Calculated properties

Q: What does DFT (r2SCAN) give for CsAgCuF$_{6}$ [C2/c, No. 15]?
A: The volume of the conventional unit cell (36 atoms) is 588.6 Å³.

Q: What does MACE-MPA-0 (machine-learned potential) give for Rb2KCu3P2 [R-3m]?
A: The volume of the conventional unit cell (hexagonal axes, Z = 3) is 630.2 Å³.

Q: What does DFT-PBEsol give for ZrCo$_{2}$NiSi$_{5}$ [P3m1, No. 156]?
A: The volume of the conventional unit cell (9 atoms) is 124.7 Å³.

Task: estimate the DFT (r2SCAN) result for CaPbF$_{6}$ (calcium hexafluoroplumbate) [Fm-3m, No. 225].
Answer: volume of the conventional unit cell (Z = 4) 641.0 Å³

Task: estimate the DFT (r2SCAN) result for KOsInH6 [F-43m].
Answer: volume of the conventional unit cell 366.1 Å³ and number of atoms in the cell 36

Task: estimate the r2SCAN+rVV10 result for RaCu [R-3m, No. 166].
Answer: volume of the conventional unit cell (hexagonal axes) 441.6 Å³, number of formula units Z 6 and volume per atom 36.80 Å³

Q: What does DFT (r2SCAN) give for NaCl-type manganese mononitride?
A: The volume of the conventional unit cell is 73.44 Å³, the number of formula units Z is 4 and the volume per atom is 9.180 Å³.

Q: What does DFT-PBEsol give for Sc3BN4 [Pm]?
A: The volume of the conventional unit cell (16 atoms) is 191.0 Å³ and the volume per atom is 11.94 Å³.